r2SCANh gives LiBaSeF in P4/nmm, no. 129 a unit-cell volume of 172.0 Å³, a number of atoms in the cell of 8 and a volume per atom of 21.50 Å³.
LDA gives La2Ir4GaPb3 in P-4m2, no. 115 a unit-cell volume (Z = 1) of 214.5 Å³.
r2SCAN+U predicts that ZnNi2WO6 in R3, no. 146 has a unit-cell volume (hexagonal axes, 30 atoms) of 316.8 Å³.
PET-OMat-S (machine-learned potential) predicts that UWC2 in Pnma has a unit-cell volume of 200.9 Å³ and a number of atoms in the cell of 16.
r2SCAN+rVV10 predicts that K2PdBr3F3 in R3m has a unit-cell volume (hexagonal axes, Z = 3) of 654.8 Å³ and a volume per atom of 24.25 Å³.
r2SCAN+D3(BJ) gives CdVO3 in P-1, no. 2 (remark: doubtful) a unit-cell volume of 135.3 Å³, a number of formula units Z of 2 and a volume per atom of 13.53 Å³.
r2SCAN predicts that Cu5Zn4Tl in P4/mmm has a unit-cell volume of 136.3 Å³, a number of atoms in the cell of 10 and a volume per atom of 13.63 Å³.
r2SCAN+U gives BaCu4TiO(PO4)4 in P4212 a unit-cell volume (54 atoms) of 659.3 Å³.